When tavorite-type lithium vanadium fluorophosphate (LiV(PO4)F) is calculated with r2SCAN+U, the vibrational entropy S_vib at T = 50 K is 4.8 J/(mol K), the vibrational entropy S_vib at T = 100 K is 24.8 J/(mol K), the vibrational entropy S_vib at T = 200 K is 77.6 J/(mol K), the vibrational entropy S_vib at T = 298 K is 125.6 J/(mol K), the vibrational entropy S_vib at T = 600 K is 236.0 J/(mol K) and the vibrational entropy S_vib at T = 1000 K is 330.4 J/(mol K).
When filled skutterudite Ru₄CeAs₁₂ is calculated with r²SCAN, the vibrational entropy S_vib at T = 50 K is 37 J/(mol K), the vibrational entropy S_vib at T = 100 K is 146 J/(mol K), the vibrational entropy S_vib at T = 200 K is 360 J/(mol K), the vibrational entropy S_vib at T = 298 K is 512 J/(mol K), the vibrational entropy S_vib at T = 600 K is 796 J/(mol K) and the vibrational entropy S_vib at T = 1000 K is 1010 J/(mol K).
We ran r²SCAN on HfRuP [P-62m] and found that its vibrational entropy S_vib at T = 50 K is 9.0 J/(mol K), its vibrational entropy S_vib at T = 100 K is 30.0 J/(mol K), its vibrational entropy S_vib at T = 200 K is 66.0 J/(mol K), its vibrational entropy S_vib at T = 298 K is 91.8 J/(mol K), its vibrational entropy S_vib at T = 600 K is 141.6 J/(mol K) and its vibrational entropy S_vib at T = 1000 K is 179.1 J/(mol K).
We ran r²SCAN on Ba₅B₄TeO₁₄ [#128] and found that its vibrational entropy S_vib at T = 50 K is 62 J/(mol K), its vibrational entropy S_vib at T = 100 K is 175 J/(mol K), its vibrational entropy S_vib at T = 200 K is 370 J/(mol K), its vibrational entropy S_vib at T = 298 K is 521 J/(mol K), its vibrational entropy S_vib at T = 600 K is 852 J/(mol K) and its vibrational entropy S_vib at T = 1000 K is 1133 J/(mol K).